r²SCAN+rVV10 predicts that Ba3SiO [Pnma, orthorhombic] has a cell volume V (20 atoms) of 607.6 Å³. HSEsol predicts that Sr2CaWO6 [P21/c] has a cell volume V of 269.6 Å³ and a number of atoms in the cell of 20.